Calculated properties

## Nb2 O12 Sm5 [#12]
r2SCAN meta-GGA results
total magnetic moment μ_tot excluding 4f electrons: 0.00 μB per formula unit

## Ba1 Ni1 O5 Sm2 [#71]
r²SCAN+U results
total magnetic moment μ_tot excluding 4f electrons: 0.00 μB per formula unit

## PrCoSb3 [Pbcm]
r2SCAN meta-GGA results
total magnetic moment μ_tot excluding 4f electrons: 0.00 μB per formula unit

## B4 Co11 Dy3 [#191]
r2SCAN meta-GGA results
total magnetic moment μ_tot excluding 4f electrons: 10.36 μB per formula unit
magnetization excluding 4f moments: 0.57 T

## Ni1 O3 Sm1 [#62]
r²SCAN+U results
remark: 4f levels left out
total magnetic moment μ_tot excluding 4f electrons: 1 μB per formula unit
magnetization excluding 4f moments: 0.21 T